Calculated properties

[DFT (PBEsol)] Mg2GeO4 [P-3m1]: shear modulus (Hill average) = 63.76 GPa, Young's modulus (Hill average) = 161.5 GPa, elastic constant C11 = 173.5 GPa, elastic constant C12 = 72.96 GPa, elastic constant C13 = 61.92 GPa [experimental value: Mg2GeO4 (spinel, Fd-3m): shear modulus 110 GPa (single crystal, 298 K)]
[MACE-MPA-0 (machine-learned potential)] MgNi2Cu3 [R-3m]: shear modulus (Hill average) = 49.11 GPa, Young's modulus (Hill average) = 129.8 GPa, elastic constant C11 = 197.4 GPa, elastic constant C12 = 99.32 GPa, elastic constant C13 = 66.68 GPa, elastic constant C33 = 232.2 GPa